Calculations on BaTiO(BO3)F in P63 with r²SCAN yield a B0 of 66 GPa.
With r²SCAN, we obtain for Ti4TaC5 in #87 a B0 of 279 GPa.
Calculations on La2Pd3CuSi4 in #115 with r²SCAN yield a B0 of 125 GPa.
With r2SCAN+rVV10, we obtain for Li2Ca2P6O18·8H2O in P-1 a B0 of 42 GPa.
With r2SCAN+U, we obtain for Sr6NiRu2O12 in C2/m a B0 of 127 GPa.
With r²SCAN, we obtain for Sr3Ta2O8 in #15 a B0 of 95 GPa.
With r²SCAN, we obtain for LaMgRh2Ga2 in #164 a B0 of 101 GPa.
With r²SCAN, we obtain for Ba3MoN4 in #61 a B0 of 50 GPa.